Simulation summary

Ho7Au2Te2 (space group C2/m) / r²SCAN / energy above the hull (EAH) 0.0 meV atom⁻¹ / density of states at the Fermi level 0.57 per eV per atom / unenhanced Sommerfeld coefficient γ 14.7 mJ/(mol K²) / crystal density 10.01 g/cm^3 / net moment of the non-4f electrons 1.02 μB per formula unit / formation enthalpy with spin-orbit coupling -0.971 eV per atom